Calculated properties

Within r2SCAN+rVV10, the (100) face of Ag3SbTe4 (space group C2/m) (outermost layer Ag2Te2, subsurface AgSbTe2) is found to have a work function of 4.98 eV.

Within r²SCAN, Cu6Au2Zn (space group C2/m) is found to have a resistivity times mean free path along worst axis of 12.6 ×10⁻¹⁶ Ω m².

LaPd3B (space group Pm-3m) (on the lattice of EuPd3B) was studied in PBEsol+SOC, where its density of states within about 0.2 eV of the Fermi level equals 0.870 states/eV per atom.

Within r²SCAN, RuRh6Pt5 (space group Immm) is found to have an energy of formation of -0.03 eV/atom.

PdIn2GeTe5 (space group P21/m) was studied in r2SCAN+rVV10, where its density equals 6.41 g/cm³, its energy above competing phases equals 31 meV/atom, its cohesive energy equals 3.25 eV/atom and its states at Fermi level equals 0.21 per eV per atom.

SrSc2Zn9 (space group R-3m) was studied in r²SCAN, where its reflectance (450 nm) equals 45 %, its reflectance (550 nm) equals 45 %, its reflectance (633 nm) equals 52 % and its reflectance (650 nm) equals 56 %.

Cu3B7O13 (space group F-43c) was studied in r2SCAN+U, where its calculated band gap equals 0.00 eV.

Within r2SCAN+rVV10, cubic SrTiO3 (100) on a hexagonal MoS2 (0001) substrate is found to have a work of separation of 0.51 J/m², a shortest distance across of 2.85 Å and an interface dipole of 0.24 eV.

AgScTe2 (space group P-3m1) was studied in r2SCAN+rVV10 shifted to the HSE06 gap, where its refractive index at long wavelengths equals 3.48, its electronic permittivity equals 12.1, its refractive index at 589 nm equals 4.61, its birefringence at long wavelengths equals 0.049, its birefringence at 589 nm equals 1.206 and its onset of direct absorption at 1 per μm equals 1.67 eV.

The (110) face of CuAu-ordered InGaSb2 (space group P-4m2) was studied in r2SCAN+rVV10, where its surface energy equals 0.71 J/m2.

Within RPBE, Ni2ZrAl (space group Fm-3m) is found to have an energy of formation of -0.60 eV/atom.

Within r2SCAN+U, In3PuBr6 (space group P21/c) is found to have a net moment of 0.50 μB/atom.

Within r²SCAN, the (100) face of Sc3Ni2Si3 (space group Cmcm) (outermost layer Sc3Ni2Si3, subsurface Sc3Ni2Si3) is found to have a surface energy of 2.10 J/m2.

F on Te's site in Ga2TeS2 (space group Cc) was studied in DD-RSH-CAM, where its transition level above valence band (+1/-1) equals 1.73 eV and its transition level below conduction band (+1/-1) equals 1.18 eV.

Within r²SCAN, Sc2Al (space group P63/mmc) is found to have a mean field temperature of 158 K, a Curie Weiss temperature of 158 K and a magnon bandwidth of 204 meV.

C-type Pr2O3 (calculated at 600 K) was studied in r²SCAN, where its frequency below which heat is carried in 100 nm grains (50%) equals 54 cm-1 and its frequency below which heat is carried in 100 nm grains (90%) equals 131 cm-1.

D022 NbAl3 (space group I4/mmm) ((110) biaxial strain, ε = -2.4%) was studied in MACE-MPA-0 (machine-learned potential), where its volume equals 14.8 Å³/atom.

The (1-20) face of Sn4SiTe5 (space group P1) was studied in r2SCAN+rVV10, where its surface energy equals 0.35 J/m2.

Within HSE, Ca3Sc4O9 (space group R3) is found to have a calculated band gap of 5.77 eV.

SrAg2Te2 (space group P-3m1) was studied in r2SCAN+SOC, where its valence split off energy equals 0.64 eV, its valence spin splitting equals 0.00 meV, its valence spin splitting coefficient α equals 0.00 eV Å, its conduction spin splitting equals 0.00 meV and its conduction spin splitting coefficient α equals 0.00 eV Å.

Within r2SCAN+rVV10, orthorhombic Ru5Si3 (010) on a tetragonal Sr2TiO4 (001) substrate (remark: this method failed a lab check: work of separation) is found to have a work of separation of 1.75 J/m².

Within mBEEF, Li2TaNbO6 (space group Imm2) is found to have a mean electron mass of 0.59 m_e.

Within r²SCAN, La4Ag3Ga2 (space group P-3m1) is found to have a resistivity times mean free path along worst axis of 26.4 ×10⁻¹⁶ Ω m².

Li3Mg2SbS6 (space group C2/m) was studied in r²SCAN, where its hole mass (at 12° from [101]) equals 0.78 m_e, its hole mass (at 12° from [10−1]) equals 1.2 m_e and its hole mass (along b) equals 1.2 m_e.

Hf3Nb3Si2 (space group R-3) was studied in r²SCAN, where its volume equals 17.9 Å³/atom.

Sr5Au2Ge2 (space group Cmce) was studied in r²SCAN, where its states at the Fermi level per eV per atom of its element (Sr 4d) equals 0.62, its states at the Fermi level per eV per atom of its element (Au 5d) equals 0.022, its states at the Fermi level per eV per atom of its element (Ge 4s) equals 0.029 and its states at the Fermi level per eV per atom of its element (Ge 4p) equals 0.52.

Sn_i in antifluorite Mg2Sn (at the defect's most favorable μ limit) was studied in r2SCAN with HSE06 band edges (remark: further charges may be stable), where its formation energy with Fermi level in mid gap equals 1.77 eV.

largely disordered Pb3Mg in contact with a-Al2O3, with 2 O/nm² at the interface was studied in r2SCAN with HSE06 band edges (remark: a learned potential made the glass; doubtful), where its hole barrier equals 4.274 eV.

Ga (space group Cmcm) was studied in r²SCAN, where its vibrational free energy (50 K) equals 17 meV/atom, its vibrational free energy (100 K) equals 9 meV/atom, its vibrational free energy (200 K) equals -22 meV/atom, its vibrational free energy (298 K) equals -65 meV/atom, its vibrational free energy (600 K) equals -241 meV/atom and its vibrational free energy (1000 K) equals -534 meV/atom.

Sr2Ni4SnGe3 (space group P-4m2) was studied in r²SCAN, where its interband ε2 (3 eV) equals 7.5 and its interband ε2 (5 eV) equals 6.4.

Within r²SCAN, the (001) surface of ZrRhIr2PdAu (space group C2/m) is found to have an adsorption energy of whole H2O in r2SCAN of -0.35 eV.

The 193Ir nuclear gamma resonance (NGR) spectrum of MoCr2Ir5 (space group Fmm2) was studied in r²SCAN, where its mean isomer shift against Ir metal equals 0.77 mm/s.